Computed values

We ran DFT (r2SCAN) on CsCd2F6 (P-31m) and found that its 5p orbital population per Cs atom (occupied states) is 6.0, its occupied Cs 5p band center relative to the Fermi level is -4.43 eV, its 4d orbital population per Cd atom (occupied states) is 9.8, its occupied Cd 4d band center relative to the Fermi level is -5.27 eV, its 2p orbital population per F atom (occupied states) is 5.7 and its occupied F 2p band center relative to the Fermi level is -1.67 eV.

When FrH (Pm-3m) is calculated with DFT (r2SCAN), the magnetic moment is 0.00 μB per atom.

When ordered BaPt2In1.5Ga0.5 (P-4m2, #115) is calculated with TM (remark: doubtful), the D(E) averaged from about 0.2 eV below to about 0.2 eV above EF is 0.625 states/eV per atom.

When Ba2CuOsO6 (I4/mmm, #139) is calculated with r²SCAN+U, the magnetic moment at the Cu site is 0.70 μB and the magnetic moment at the Os site is 0.84 μB.